Simulation summary

[SCAN] cubic CsI: unit cell volume = 97.15 Å³, number of atoms in the cell = 2
[PBEsol] uranium copper germanide (UCuGe) (P-6m2): unit cell volume (Z = 1) = 54.79 Å³
[PET-MAD-S 1.6 (machine-learned potential)] sodium lanthanum cadmium phosphide (NaLaCd4P4) (P2/m): unit cell volume (10 atoms) = 230.5 Å³
[r²SCAN+rVV10] KWOF5 (Cm): unit cell volume = 234.7 Å³, number of atoms in the cell = 16
[PBEsol] Ni-Rh-Co compound NiRhCo8 (P4/m): unit cell volume (Z = 1) = 108.2 Å³
[r²SCAN+D3(BJ)] tantalum tungsten vanadium sulfide (Ta2WVS8) (Pmm2): unit cell volume = 224.6 Å³, number of formula units Z = 1
[r2SCAN] strontium copper silicide (Sr2Cu3Si5) (Ibam): unit cell volume (Z = 4) = 696.4 Å³
[PET-OMAD-S+D3(BJ) (machine-learned potential)] C2H12B2N2 (P21/c): unit cell volume = 246.7 Å³, number of atoms in the cell = 36
[SevenNet-l3i5 (machine-learned potential)] LaRh2Si2N (I4/mmm): unit cell volume (12 atoms) = 194.8 Å³
[HSE06] Hf5Ta3V4 (I4mm): unit cell volume = 441.8 Å³, number of formula units Z = 2, volume per atom = 18.41 Å³
[PBEsol] AgHF2 (R-3m): unit cell volume (hexagonal axes) = 165.8 Å³, number of formula units Z = 3
[HSE06] Zn2STe (R3m): unit cell volume (hexagonal axes) = 583.9 Å³, number of atoms in the cell = 24
[r2SCAN] Ni-Li compound Ni2Li (P-3m1): unit cell volume = 33.09 Å³, number of formula units Z = 1
[MACE-MPA-0 (machine-learned potential)] Sc2GeSb (R-3m): unit cell volume (hexagonal axes, Z = 3) = 279.5 Å³, volume per atom = 23.29 Å³
[r²SCAN+rVV10] cesium palladium selenide (Cs2PdSe4) (Cmcm): unit cell volume (28 atoms) = 881.2 Å³, volume per atom = 31.47 Å³
[r²SCAN+rVV10] TaO2(ClO2) (P1): unit cell volume = 87.54 Å³, number of atoms in the cell = 6